ZrV2Te4 (space group C2/m)
functional: GGA-PBEsol
net magnetic moment: 0.00 μB per formula unit

Ba6Mo3O11 (space group Immm)
functional: r2SCAN+U
net magnetic moment: 0.00 μB per formula unit

YNi4In3O14 (space group R-3m)
functional: r2SCAN+U
net magnetic moment: 0.00 μB per formula unit

LiVMoO6 (space group Cm)
functional: HSE
net magnetic moment: 0.00 μB per formula unit

MnCoNi6 (space group Pmm2)
functional: r²SCAN
remark: another spin order may be lower
net magnetic moment: 9.64 μB per formula unit

Fe6Mn2Co (space group R-3)
functional: PBEsol+SOC
remark: another spin order may be lower
net magnetic moment: 16.94 μB per formula unit

SrLaGaSnO6 (space group P21)
functional: r²SCAN
net magnetic moment: 0.00 μB per formula unit

CrSn2 (space group P6_222)
functional: DFT-LDA
remark: not the ground state
net magnetic moment: 3.51 μB per formula unit

Sc20Si12C (space group P2/m)
functional: r²SCAN
net magnetic moment: 0.00 μB per formula unit

HfVO4 (space group P-421m)
functional: r²SCAN
remark: another spin order may be lower
net magnetic moment: 1.00 μB per formula unit

TiTaMoCo (space group Imm2)
functional: DFT-LDA
net magnetic moment: 0.00 μB per formula unit

LiFe2IO6 (space group R3)
functional: CAM-B3LYP
net magnetic moment: 0.00 μB per formula unit

FeGa2 (space group P4/mmm)
functional: r²SCAN
remark: other calculations of this phase find no net moment
net magnetic moment: 2.33 μB per formula unit

TcBr3 (technetium tribromide) (space group R-3)
functional: r2SCAN+rVV10
net magnetic moment: 2.0 μB per formula unit

Sr2TmNbO6 (space group Imm2)
functional: r²SCAN
remark: 4f moments left out
net magnetic moment: 0.00 μB per formula unit

Ag2OsTaO6 (space group P2_1/c)
functional: r²SCAN
net magnetic moment: 0.00 μB per formula unit

ZrAs2 (zirconium diarsenide) (space group Pnma)
functional: GGA-PBE
net magnetic moment: 0.00 μB per formula unit

CrMnAs (space group P4/nmm)
functional: vdW-DF2
remark: doubtful; other calculations of this phase find no net moment
net magnetic moment: 1.53 μB per formula unit

La4Cu3Bi8 (space group P-42m)
functional: r²SCAN
net magnetic moment: 0.00 μB per formula unit

Ba4Bi4Te4S7 (space group C2/m)
functional: r2SCAN+rVV10
net magnetic moment: 0.00 μB per formula unit

Sc2Co (space group I4/mmm)
functional: r²SCAN
net magnetic moment: 1.00 μB per formula unit

Sr8InBi5 (space group I-4)
functional: r2SCAN+rVV10
net magnetic moment: 2.00 μB per formula unit

Li2FeS2 (lithium iron sulfide) (space group P3m1)
functional: r²SCAN
net magnetic moment: 0.00 μB per formula unit

YZr2Te3 (space group I4/mmm)
functional: r2SCAN+rVV10
net magnetic moment: 0.00 μB per formula unit